Calculations on the SiO₂(001) [I-42d]/tetragonal ZnGeAs₂(100) interface with r2SCAN+rVV10 yield a shortest interatomic distance across the interface of 1.79 Å.